Calculated properties

With HSE06, we obtain for NiAs-type CuSn (P6$_{3}$/mmc, No. 194) a density of electronic states g(E) within roughly 0.2 eV on either side of the Fermi level of 0.265 states/eV per atom and a mean Fermi velocity ⟨v$_{F}$⟩ of 13.38 10⁵ m/s. Calculations on orthorhombic Pd$_{5}$RhFe$_{6}$ (Immm, No. 71) with r2SCAN yield a nearest-neighbour Fe–Rh distance of 2.63 Å and a nearest-neighbour Fe–Pd distance of 2.65 Å. Calculations on Ba4BiP2 (I-42d) with r²SCAN+rVV10 yield a total spin moment M$_{spin}$ with spin–orbit coupling (SOC) of 0.00 μB per formula unit. With rMGGAC, we obtain for rhombohedral HfHgI$_{6}$ (R-3, No. 148) a directional harmonic mean hole mass ⟨1/m$_{h}$*⟩⁻¹ of 0.763 m_0.